Simulation summary

Task: estimate the DFT (r2SCAN) result for Ca3Cu4Zn2 (#12).
Answer: C44 31.7 GPa, C55 14.9 GPa, C66 18.7 GPa, C15 -5.0 GPa, C25 9.0 GPa and C35 1.8 GPa

Task: estimate the DFT (r2SCAN) result for Sr3SeO6 (#148).
Answer: C11 183 GPa, C12 86.4 GPa, C13 78.8 GPa, C33 187 GPa, C44 38.5 GPa and C14 -29.8 GPa

Task: estimate the DFT (r2SCAN) result for Sc2PtAuGa4 (#38).
Answer: C44 49.2 GPa, C55 72.1 GPa and C66 84.9 GPa

Task: estimate the r2SCAN+rVV10 result for NiMnFeS3 (#11).
Answer: C11 42.4 GPa, C12 17.5 GPa, C13 25.8 GPa, C22 100 GPa, C23 20.2 GPa and C33 83.2 GPa

Task: estimate the DFT (r2SCAN) result for MgV2Pt9 (P4/mmm).
Answer: C11 351 GPa, C12 185 GPa, C13 181 GPa, C33 346 GPa, C44 123 GPa and C66 130 GPa

Task: estimate the r2SCAN+U result for Pb2V3O9 (#1).
Answer: C24 1.0 GPa, C25 -0.4 GPa, C26 -1.7 GPa, C34 9.8 GPa, C35 2.4 GPa and C36 -6.8 GPa

Task: estimate the DFT (r2SCAN) result for Li8NbO6 (#2).
Answer: C44 90.4 GPa, C55 65.6 GPa, C66 65.3 GPa, C14 -5.5 GPa, C15 14.3 GPa and C16 0.2 GPa

Q: What does r2SCAN+U give for haradaite (SrVSi2O7)?
A: The C44 is 35.4 GPa, the C55 is 79.4 GPa and the C66 is 23.3 GPa.